compound  space group  system  method  calculated smallest direct gap [eV]  energy relative to the unstrained cell [meV/atom]  mean in-plane stress, positive in tension [GPa]
Al2Ga3P2Sb3  No. 160  biaxial ε∥ = +0.5%, (0001) plane  HSE06  0.851  0.587  0.736